First-principles data

stannite-type CZTSe | HSE06 + SOC | largest eigenvalue of the hole effective mass tensor 0.74 m0 | hole density-of-states effective mass 0.67 m0 | effective density of states at the valence band edge at room temperature 1.4e+19 per cm³